Simulation summary

We ran B3LYP on 2-manganese tetraphosphide and found that its unit cell volume is 150.9 Å³ and its number of formula units Z is 2. When NaGdPd6O8 in Pm-3 is calculated with r2SCAN, the unit cell volume is 191.4 Å³, the number of formula units Z is 1 and the volume per atom is 11.96 Å³. We ran PET-OMat-S (machine-learned potential) on Ca4Mn5CuNi2As8 in Fmm2 and found that its unit cell volume is 1425 Å³ and its number of atoms in the cell is 80. When TaVO5 in I4mm, No. 107 is calculated with PBEsol, the unit cell volume is 237.3 Å³ and the number of formula units Z is 2.